Computed values

compound	symmetry	method	result
Pb2Tl2Te3	C2/m	r²SCAN+rVV10	electron m* at 15° relative to the a axis 0.13 m₀; conduction-band effective mass at 15° from the normal to the (001) plane 0.17 m₀; electron effective mass along b 0.26 m₀
AuPt2PdBa8	P2/m	r²SCAN	incompressibility 22 GPa
LiGeBO4	I-4	r²SCAN	α_e 1.77; binding energy of the electron polaron 174 meV; electron-polaron mass m_pol 0.83 m₀; average LO phonon energy 96 meV
ReRa2KO6	P2_1/c	r²SCAN	principal EFG component V_zz at the Re site 1.70 ×10²¹ V/m²; η of the EFG at Re 0.76; unsigned quadrupole coupling constant (QCC) of Re 79.9 MHz; highest zero-field quadrupole resonance frequency of the Re nuclei 22.0 MHz